DFT (PBEsol) run on YSc₂O₃ [P3̄m1] finished: volume of the unit cell = 70.06 Å³, number of atoms in the cell = 6, volume per atom = 11.68 Å³
MACE-MPA-0 (machine-learned potential) run on Sc₂InAlO₆ [R3] finished: unit cell volume (hexagonal axes, 30 atoms) = 341.8 Å³